Computed values

compound	space group	case	method	result
Ba₂Sb	I4/mmm	-	PET-MAD-S 1.6 (machine-learned potential)	lowest optical phonon at the zone centre (negative if imaginary) 47.54 cm⁻¹
InGeF₇	P2₁	-	r2SCAN meta-GGA	shear modulus 37.2 GPa; Young's modulus 90.5 GPa; Poisson ratio 0.21; density 4.84 g/cm³; hydrostatic bulk modulus 50.4 GPa; universal anisotropy index 2.6
tungsten(VI) oxide	Cmcm	holes	HSE06 + SOC	highest power factor over relaxation time (300 K) 31 ×10¹⁰ W/(m K² s); highest power factor over relaxation time (600 K) 62 ×10¹⁰ W/(m K² s); highest power factor over relaxation time (900 K) 87 ×10¹⁰ W/(m K² s)
Tm3Mg2Al2	Cmmm	-	r2SCAN meta-GGA	unscreened plasma energy of free electrons 3.44 eV; least unscreened plasma energy over polarisations 2.62 eV; lowest plasmon 13.35 eV; plasmonic quality −ε1/ε2 at 633 nm 0.17; sunlight absorbed by an opaque piece 40 %; daylight through a 10 nm film 27 %